According to r2SCAN, tetragonal ScAu2Sb (P4/mmm, tetragonal) has a reflectance at a wavelength of 450 nm of 55 %, a reflectance at a wavelength of 550 nm of 57 %, a reflectance at a wavelength of 633 nm of 57 % and a reflectance at a wavelength of 650 nm of 57 %. According to r2SCAN, monoclinic W5Mo7 (C2/m, monoclinic) has a reflectance at a wavelength of 450 nm of 57 %, a reflectance at a wavelength of 550 nm of 57 %, a reflectance at a wavelength of 633 nm of 58 % and a reflectance at a wavelength of 650 nm of 58 %.